DFT results

r2SCAN+U+rVV10 gives Cl₉Tl₃V₂ (Cm) a sizes of spin moments (with spin-orbit coupling, V) of 1.69 μB and a net spin moment (with spin-orbit coupling) of 2.00 μB per formula unit.
r2SCAN predicts that Ac₃N₄Np (Pmn2₁) has a sizes of spin moments (with spin-orbit coupling, Np) of 2.71 μB.
r2SCAN+U predicts that FeIrO₈Rh₂ (Cmmm) has a sizes of spin moments (with spin-orbit coupling, Fe) of 3.90 μB and a sizes of spin moments (with spin-orbit coupling, Rh) of 0.29 μB.
r2SCAN+U predicts that Ba₃Cu₂HgO₁₀SrTl₂ (I4mm) has a sizes of spin moments (with spin-orbit coupling, Cu) of 0.56 μB.
r2SCAN predicts that CaF₆Sb (R3̄) has a sizes of spin moments (with spin-orbit coupling, Sb) of 0.18 μB.
r2SCAN+U gives F₁₁Np₂Ra (Ibam) a sizes of spin moments (with spin-orbit coupling, Np) of 2.04 μB and a net spin moment (with spin-orbit coupling) of 4.73 μB per formula unit.
r2SCAN+rVV10 gives CrInTe₄ (C2/m) a sizes of spin moments (with spin-orbit coupling, Cr) of 3.18 μB and a sizes of spin moments (with spin-orbit coupling, Te) of 0.11 μB.
r2SCAN predicts that RaCuCmO2(BO3) (P4bm) has a sizes of spin moments (with spin-orbit coupling, Cu) of 0.50 μB and a sizes of spin moments (with spin-orbit coupling, Cm) of 6.34 μB.
r2SCAN predicts that IrO₅SrZn (C2/c) has a sizes of spin moments (with spin-orbit coupling, Ir) of 0.96 μB.
r2SCAN gives FeRhSn₄ (I422) a sizes of spin moments (with spin-orbit coupling, Fe) of 2.69 μB.
r2SCAN predicts that AcCuLaO₄ (I4mm) has a sizes of spin moments (with spin-orbit coupling, Cu) of 0.50 μB.
r2SCAN+rVV10 gives caledonite (Pb₅Cu₂(CO₃)(SO₄)₃(OH)₆) a sizes of spin moments (with spin-orbit coupling, Cu) of 0.69 μB.